r2SCAN+D3(BJ) run on tetragonal CsAgC₂ in P4₂/mmc finished: cell volume = 234.8 Å³, number of atoms in the cell = 8
PBE+D3(BJ) run on trigonal MoWS₄ in P-3m1 finished: cell volume = 208.0 Å³, number of atoms in the cell = 12
DFT (PBEsol) run on tetragonal Mg₂Zr₂PdPtIn₂ in P-4m2 finished: cell volume = 150.5 Å³, number of formula units Z = 1
r2SCAN+D3(BJ)-ATM run on C18H18Br2N2O2 in P-1 finished: cell volume (Z = 1) = 425.6 Å³, volume per atom = 10.13 Å³
r2SCAN+rVV10 run on tetragonal CuAlPo₂ in I-42d finished: cell volume (16 atoms) = 481.6 Å³
DFT (PBEsol) run on rhombohedral ZnIn₅ in R32 finished: cell volume (hexagonal axes, Z = 3) = 433.6 Å³, volume per atom = 24.09 Å³
DFT (r2SCAN) run on tetragonal BaBiCuF₇ in P4/nmm finished: cell volume (20 atoms) = 288.6 Å³, volume per atom = 14.43 Å³
MACE-MPA-0 (machine-learned potential) run on AgCd2GaO4 in Ama2 finished: cell volume = 498.6 Å³, number of atoms in the cell = 32